Calculated properties

- CaVO3 (R-3c): HSE06 (remark: doubtful: a missing or small moment may come from starting with too little spin, or none) density of states within about 0.2 eV of the Fermi level 0.276 states/eV per atom
- intermetallic TaFe₄Hg (F4̄3m, No. 216): HSE06 density of states within about 0.2 eV of the Fermi level 0.456 states/eV per atom, spin polarisation near the Fermi level -16.49 %, elastic constant C11 78.88 GPa, elastic constant C12 180.0 GPa, elastic constant C44 93.02 GPa, largest spin moment on one atom 3.110 μB